Compound; Symmetry; System; Method; Remark; Result
Ag2S3; Fdd2; -; hybrid DFT (HSE06); -; computed energy gap 2.23 eV
tetragonal CaTh4P5; I4/m; -; DFT (r2SCAN); -; computed energy gap 0.00 eV
Co3PtNi2; C2/m; (110) surface, 9.7 Å film; HSE12s; doubtful: the run may have ended in a false, metastable or unconverged electronic or spin state; total magnetic moment per atom 1.53 μ_B/atom
rhombohedral PuI3; R-3; -; r2SCAN+rVV10; -; "electron DOS effective mass 20 m_0; 300 K effective density of conduction-band states NC 2.3e+21 per cm³; energy distance to the next-lowest conduction band with the same spin orientation 0.02 eV; valence band DOS mass 26 m_0; Nv at 300 K 3.4e+21 per cm³; E(VB) − E(VB−1) in the spin channel of the valence-band maximum 0.02 eV"